DFT results

1. TiGeC2 (space group P63mc): LDA unit-cell volume (8 atoms) 97.70 Å³, volume per atom 12.21 Å³